First-principles data

Formula, Space group, Method, Result
α-GaF3, -, r2SCAN, "unit cell volume (hexagonal axes, 24 atoms) 276.6 Å³; volume per atom 11.52 Å³"
TaNiCu, P-6m2, HSE06, unit cell volume (Z = 1) 39.63 Å³
Pt4Ni5, I4/m, EAM (force field), unit cell volume 223.9 Å³; number of formula units Z 2
MnNi5Ag6, Immm, SevenNet-0 (machine-learned potential), unit cell volume (24 atoms) 348.2 Å³